First-principles data

- Cu(100) [Fm-3m] covered by HfZrO4(001) [P21]: r2SCAN+rVV10 (remark: this method missed its lab check) film k-value (static, out-of-plane) 19.8
- F-43m BN(110) on Fm-3m CoSi2(110): r2SCAN+rVV10 (remark: this method missed its lab check) film k-value (static, out-of-plane) 7.13
- TiAl(001) [P4/mmm] covered by La2Si2O7(001) [P21/c]: r2SCAN+rVV10 (remark: this method missed its lab check) film k-value (static, out-of-plane) 10.7
- C2/m Al2O3(100) on P63/mmc Ru(10-10): r2SCAN+rVV10 (remark: this method missed its lab check) film k-value (static, out-of-plane) 8.11
- Mo(100) [Im-3m] covered by LaOBr(001) [P4/nmm]: r2SCAN+rVV10 (remark: this method missed its lab check) film k-value (static, out-of-plane) 11.1
- P63mc AlN(11-20) on P63/mmc Ti(10-10), which rearranged: r2SCAN+rVV10 (remark: this method missed its lab check) film k-value (static, out-of-plane) 7.85
- Pnma SrZrO3(010) on P63mc MoN(10-10): r2SCAN+rVV10 (remark: it rests on a soft mode; this method missed its lab check) film k-value (static, out-of-plane) 34.7